Calculated properties

Al3Pd2Ac (Cmcm) was studied in DFT (r2SCAN), where its ΔH_f equals -0.81 eV/atom.